Computed values

- B2Cr3W (Fmm2): r2SCAN D(EF) 0.73 per eV per atom
- N3Sn3Y4Zr2 (C2/c): r2SCAN mean Bader atomic volume of yttrium 15.3 Å3, mean Bader atomic volume of zirconium 15.5 Å3, mean Bader atomic volume of tin 32.4 Å3, mean Bader atomic volume of nitrogen 15.1 Å3
- ScNiIr2B (P4/mmm): r2SCAN L* 78, a* (CIELAB colour) 0.00, CIE 1976 b* coordinate 4, C* (CIELAB color) 4
- Al2Ni4ScTi (P4/mmm): MACE-MPA-0 (machine-learned potential) frequency of the lowest Γ-point optical mode (negative values denote imaginary frequencies) 87.58 cm^-1
- LaMgPtGe2 (I-4m2), on the lattice of SrMgPtGe2: r2SCAN mean nearest-neighbour (NN) spacing 2.720 angstrom, average nearest-neighbor distance at the 16-coordinate La site 3.400 angstrom
- ErRh3Si2 (Imma): r2SCAN L* 78, a* (CIELAB colour) -3, CIE 1976 b* coordinate 9, C* (CIELAB color) 9
- CaAl2TiO6 (C2/c), electrons: HSE06 + SOC (remark: The electrons are so heavy that they may hop rather than move in bands, which the calculation assumes) peak τ-scaled power factor σS²/τ at room temperature 4.1 ×10¹⁰ W/(m K² s), peak τ-scaled power factor σS²/τ at 600 K 3.8 ×10¹⁰ W/(m K² s), peak τ-scaled power factor σS²/τ at 900 K 3.3 ×10¹⁰ W/(m K² s)
- Ba2CdS3 (Pnma): r2SCAN+rVV10 pressure coefficient of the band gap dE_g/dP -28.0 meV/GPa, computed derivative of the band gap with respect to ln V 1.32 eV, computed logarithmic volume derivative of the minimum direct bandgap 1.32 eV, bulk modulus under hydrostatic loading 47.2 GPa